Simulation summary

Calculations on electrons in Ga4AsP3 [P-43m] with HSE06+SOC yield a thermoelectric power at 900 K and a carrier density of 1e+18 cm⁻³ of -586 uV/K, a thermoelectric power at 900 K and a carrier density of 1e+19 cm⁻³ of -394 uV/K, a thermoelectric power at 900 K and a carrier density of 1e+20 cm⁻³ of -242 uV/K and a thermoelectric power at 900 K and a carrier density of 1e+21 cm⁻³ of -148 uV/K.